* monoclinic Na₂BiSbO₆ in P2₁/c, (100) surface: the study of adsorption in HSE06+D4 (starting from r²SCAN's structures) adsorption energy of H by HSE06+D4 -2.22 eV
* hexagonal Zr₂N₂Te in P6₃/mmc, (0001) surface: the study of adsorption in HSE06+D4 (starting from r²SCAN's structures) adsorption energy of H by HSE06+D4 -0.22 eV
* D022 TiAl3 in I4/mmm, (001) surface: the study of adsorption in HSE06+D4 (starting from r²SCAN's structures) adsorption energy of H by HSE06+D4 -0.97 eV
* rhombohedral ordered Ta₀.₅Nb₀.₅C in R-3m, (10-14) surface: the study of adsorption in HSE06+D4 (starting from r²SCAN's structures) adsorption energy of H by HSE06+D4 0.04 eV
* ZnGeO3 in C2/c, (001) surface: the study of adsorption in HSE06+D4 (starting from r²SCAN's structures) (remark: at this coverage) adsorption energy of H by HSE06+D4 1.29 eV
* Zr4Al2S in C2/m, (001) surface: the study of adsorption in HSE06+D4 (starting from r²SCAN's structures) adsorption energy of H by HSE06+D4 -1.55 eV
* Sn(SCN)2 in P-1, (100) surface: the study of adsorption in HSE06+D4 (starting from r²SCAN+rVV10's structures) adsorption energy of H by HSE06+D4 1.11 eV